Simulation summary

Calculations on Mo₆RuAl (space group Pm3̄) with OFR2 yield a unit-cell volume (Z = 1) of 120.5 Å³.
Calculations on Mn2VGa (space group Fm-3m) with r²SCAN yield a conventional cell volume of 221.6 Å³ and a number of atoms in the cell of 16.
With GGA-PBEsol, we obtain for Cd5S2Se2Te (space group Imm2) a cell volume (20 atoms) of 556.7 Å³.
With SevenNet-l3i5 (machine-learned potential), we obtain for Hf2Zr3N4 (space group P-3m1) a volume of the unit cell of 120.3 Å³ and a number of formula units Z of 1.
Calculations on K₃NaMgCl₆ (space group R3̄c) with r²SCAN+rVV10 yield a volume of the conventional unit cell (hexagonal axes, Z = 6) of 1685 Å³.
Calculations on PtCoO₂ delafossite with PET-OMat-S (machine-learned potential) yield a unit-cell volume (hexagonal axes, 12 atoms) of 125.9 Å³.
Calculations on WMoRe₂Te₈ (space group Imm2) with r²SCAN+rVV10 yield a volume of the unit cell of 628.2 Å³, a number of atoms in the cell of 24 and a volume per atom of 26.17 Å³.
Calculations on LiRaLaTeO6 (space group F-43m) with r²SCAN yield a volume of the unit cell of 529.6 Å³ and a number of formula units Z of 4.